DFT results

Hf5Sb4 (I4/m) | PET-OMAD-S (machine-learned potential) | unit cell volume (Z = 2): 431.5 Å³ | volume per atom: 23.97 Å³
CuSbTe (Pnma) | HISS | unit cell volume (12 atoms): 342.1 Å³
SnGe$_5$Si$_2$ (Pmm2) | LDA | unit cell volume (8 atoms): 179.7 Å³
Ti2TaC2 (C2/c) | r²SCAN | unit cell volume (20 atoms): 249.2 Å³
CoSi$_2$ (P4/mmm) | GGA-PBEsol | unit cell volume (Z = 1): 36.88 Å³
fcc Ga | r²SCAN | unit cell volume: 71.32 Å³ | number of atoms in the cell: 4 | volume per atom: 17.83 Å³
YZrSb$_2$ (C2/m) | r²SCAN | unit cell volume: 217.1 Å³ | number of formula units Z: 2
Ti6ZnIn5 (Cmmm) | r²SCAN | unit cell volume (24 atoms): 446.6 Å³
FePb$_2$TaO$_6$ (Fm-3m) | GGA-PBEsol | unit cell volume: 509.4 Å³ | number of formula units Z: 4 | volume per atom: 12.73 Å³
TlBiO$_2$ (P-4) | r²SCAN+rVV10 | unit cell volume (16 atoms): 311.2 Å³
Cr23C6-type Ni$_{23}$B$_6$ | r²SCAN | unit cell volume (Z = 4): 1104 Å³ | volume per atom: 9.520 Å³
δ-WN (P-6m2) | PET-OMAD-S (machine-learned potential) | unit cell volume (Z = 1): 20.21 Å³
La$_2$ZrTiO$_7$ (Cmc2$_1$) | GGA-PBEsol | unit cell volume (Z = 4): 595.1 Å³
CaPd2Ag (P4/mmm) | r²SCAN | unit cell volume: 70.96 Å³ | number of atoms in the cell: 4
EuPdCdHg (F-43m) | GGA-PBEsol | unit cell volume: 344.6 Å³ | number of formula units Z: 4
Rb$_3$Al$_2$(PO$_4$)$_3$ (Cmc2$_1$) | r²SCAN | unit cell volume: 1306 Å³ | number of atoms in the cell: 80
LiGe$_3$SbTe$_5$ (R3m) | r²SCAN | unit cell volume (hexagonal axes, Z = 3): 842.4 Å³ | volume per atom: 28.08 Å³
SrMgBiSb (P4/nmm) | r²SCAN | unit cell volume (Z = 2): 250.8 Å³
CaPb$_4$Se$_5$ (I4/m) | HSE | unit cell volume: 577.4 Å³ | number of formula units Z: 2
Pt$_5$Ni$_3$ (Cmmm) | EAM (force field) | unit cell volume (Z = 2): 212.3 Å³
3C-SiC (F-43m) | LDA | unit cell volume: 80.59 Å³ | number of atoms in the cell: 8 | volume per atom: 10.07 Å³
ErHf$_3$N$_4$ (Pm-3m) | r²SCAN | unit cell volume: 96.48 Å³ | number of formula units Z: 1
YAlN2 (P3m1) | LDA | unit cell volume: 55.10 Å³ | number of atoms in the cell: 4
MnI$_3$ (C2/m) | r²SCAN+U+rVV10 | unit cell volume: 552.6 Å³ | number of atoms in the cell: 16
AlTaO$_4$ (P2/c) | GGA-PBE | unit cell volume (Z = 2): 124.0 Å³
ZrGa$_3$ (I4/mmm) | r²SCAN | unit cell volume: 137.5 Å³ | number of formula units Z: 2
Li$_3$In$_2$ (P-3m1) | GGA-PBE | unit cell volume: 103.0 Å³ | number of formula units Z: 1 | volume per atom: 20.60 Å³
InLiO (P4/mmm) | SevenNet-0 (machine-learned potential) | unit cell volume: 41.57 Å³ | number of formula units Z: 1
Sm$_6$OsO$_{12}$ (R-3) | r²SCAN | unit cell volume (hexagonal axes, Z = 3): 828.8 Å³
InTi$_2$RuO$_5$ (P2$_1$/m) | r²SCAN+U | unit cell volume (Z = 8): 955.4 Å³
FeHfN2 (R-3m) | r²SCAN | unit cell volume (hexagonal axes, 12 atoms): 129.8 Å³
MoAl (Cmmm) | GGA-PBEsol | unit cell volume (Z = 2): 59.82 Å³ | volume per atom: 14.96 Å³